Calculated properties

According to LDA, GaZr$_{2}$ in I4/mmm, no. 139 has a density of electronic states g(E) within roughly 0.2 eV on either side of the Fermi level of 0.962 states/eV per atom and an avg. Fermi velocity v$_{F}$ of 3.504 10⁵ m/s. According to a dielectric-dependent hybrid+SOC, the strontium zirconate/lead zirconate heterojunction, pseudomorphic on PbZrO$_{3}$(001) (remark: this method failed a lab check: barrier for electrons) has a conduction band offset of PbZrO$_{3}$ with respect to SrZrO$_{3}$ of -1.155 eV. At the r²SCAN+rVV10 level, CsPbGaTe3 in Cmcm shows an energy above the ground-state hull of 38 meV per atom, a cohesive energy E$_{c}$ of 3.13 eV per atom, a density of 5.78 g cm⁻³ and a ΔE$_{f}$ with SOC of -0.685 eV per atom. According to r2SCAN, V3S5 in P1 has a NN V–S separation of 2.33 Å. According to r²SCAN+U+rVV10, VCrO$_{2}$Cl$_{2}$ in Pmm2, no. 25 has a hole effective mass along the a axis of 2.4 m₀, a b-axis hole mass m$_{h}$,b of 17 m₀ and a m$_{h}$* (∥ c) of 35 m₀. According to r²SCAN+rVV10, aluminum arsenide (111)A on lanthanum oxysulfide (0001) has a work of separation W$_{sep}$ of 1.83 J/m², a shortest nearest-neighbour distance across the interface of 1.84 Å and an interface dipole Δ of 1.94 eV. According to HSE06, U$_{2}$Rb$_{2}$CsO$_{7}$ in Cmcm, no. 63 has a computed E$_{gap}$ of 2.95 eV. At the r2SCAN level, Pt$_{2}$NiMg in P4/mmm, no. 123 shows a partial DOS of Ni 3d states at E$_{F}$ per eV and Ni atom of 1.13 and a partial DOS of Pt 5d states at E$_{F}$ per eV and Pt atom of 0.29.